First-principles data

Task: estimate the r2SCAN, harmonic result for CaO11Zr5 [Cmcm].
Answer: max. phonon freq. (r2SCAN) 850 cm⁻¹, lowest cell-doubling phonon frequency calculated with r²SCAN (doubled primitive cell, imaginary modes negative) 27 cm⁻¹ and upper-to-lower edge frequency ratio of the lowest phonon band gap (r2SCAN, 1 if no gap) 1